DFT results

vdW-DF-cx gives GeSb₄S₇ (space group C2/m, No. 12) a cell volume V of 561.6 Å³ and a number of formula units Z of 2. r2SCAN0 gives BiInCs₂I₆ (space group R3, No. 146) (remark: doubtful) a cell volume V (hexagonal axes, 30 atoms) of 1475 Å³. LDA predicts that AgNaC₂ (space group P4₂/mmc, No. 131) has a cell volume V of 161.3 Å³ and a number of formula units Z of 2. PBEsol predicts that MgSO4 (space group I-4) has a cell volume V of 208.0 Å³ and a number of formula units Z of 2. r²SCAN predicts that Co3Ni2Ga4Ge2 (space group Immm) has a cell volume V (22 atoms) of 279.2 Å³ and a volume per atom of 12.69 Å³. MACE-MPA-0 (machine-learned potential) gives MoTiHfN₃ (space group I4mm, No. 107) a cell volume V of 128.6 Å³, a number of formula units Z of 2 and a volume per atom of 10.72 Å³. r2SCAN+U predicts that MnCa₄F₁₀ (space group I4/m, No. 87) has a cell volume V of 390.9 Å³ and a number of atoms in the cell of 30. MACE-MPA-0 (machine-learned potential) predicts that HgPbSeTe (space group R3m, No. 160) has a cell volume V (hexagonal axes) of 373.2 Å³ and a number of atoms in the cell of 12.